C2H12Al2N2 [P21/c]
functional: PET-MAD-S 1.6+D3(BJ) (machine-learned potential)
average volume per atom: 10 Å³/atom